Ca-Rh-Ga compound Ca₄Rh₉Ga₅ (#166) / DFT (r2SCAN) / states at the Fermi level 0.54 per eV per atom
YSbSe₃ (#148) / r2SCAN+rVV10 / electron mass (in the ab plane) 0.90 m_e / electron mass (along c) 0.37 m_e